Simulation summary

Calculations on L12 Pd3Pt (Pm-3m) with rSCAN (remark: doubtful: it includes the strain energy of another functional's geometry) yield a ΔE_mix vs. Fm-3m Pd and Fm-3m Pt of -23.04 meV atom⁻¹.